{"compound": "LiNi5", "space_group": "#189", "method": "MACE-MPA-0 (machine-learned potential)", "remark": "without LO-TO splitting", "highest phonon wavenumber at q = 0 (without LO–TO splitting) [cm^-1]": 439}
{"compound": "LaIrGe", "space_group": "#109", "method": "r²SCAN", "cell volume per atom [Å³ per atom]": 22.7}